Computed values

amorphous Ti83Zr17 oxide
functional: r2SCAN+rVV10
remark: a learned potential made the glass; this method failed its lab check; its conductivities tend to be low
Allen-Feldman thermal conductivity at 100 K: 0.536 W m⁻¹ K⁻¹
Allen-Feldman thermal conductivity at 150 K: 0.799 W m⁻¹ K⁻¹
Allen-Feldman thermal conductivity at 200 K: 0.991 W m⁻¹ K⁻¹
Allen-Feldman thermal conductivity at 250 K: 1.13 W m⁻¹ K⁻¹
Allen-Feldman thermal conductivity at 400 K: 1.35 W m⁻¹ K⁻¹
Allen-Feldman thermal conductivity at 500 K: 1.41 W m⁻¹ K⁻¹

a-Hf0.78Y0.22O0.81N0.72
functional: r2SCAN+rVV10
remark: a learned potential made the glass; this method failed its lab check; its conductivities tend to be low
Allen-Feldman thermal conductivity at 600 K: 0.911 W m⁻¹ K⁻¹

a-Si74H20N6 (ρ = 2.265 g/cm³)
functional: r2SCAN+rVV10
remark: a learned potential made the glass; this method failed its lab check; its conductivities tend to be low
Allen-Feldman thermal conductivity at 100 K: 0.377 W m⁻¹ K⁻¹
Allen-Feldman thermal conductivity at 150 K: 0.492 W m⁻¹ K⁻¹
Allen-Feldman thermal conductivity at 200 K: 0.560 W m⁻¹ K⁻¹
Allen-Feldman thermal conductivity at 250 K: 0.601 W m⁻¹ K⁻¹
Allen-Feldman thermal conductivity at 400 K: 0.657 W m⁻¹ K⁻¹
Allen-Feldman thermal conductivity at 500 K: 0.672 W m⁻¹ K⁻¹

amorphous Zr66Hf34 oxide
functional: r2SCAN+rVV10
remark: a learned potential made the glass; this method failed its lab check; its conductivities tend to be low
Allen-Feldman thermal conductivity at 600 K: 1.12 W m⁻¹ K⁻¹